First-principles data

Li$_{2}$N$_{2}$Sn (P-3m1, #164) by r²SCAN => volume of the unit cell 49.94 Å³, number of formula units Z 1
CaInAlCl6 (P312) by PET-MAD-S 1.6 (machine-learned potential) => volume of the unit cell 263.2 Å³, number of formula units Z 1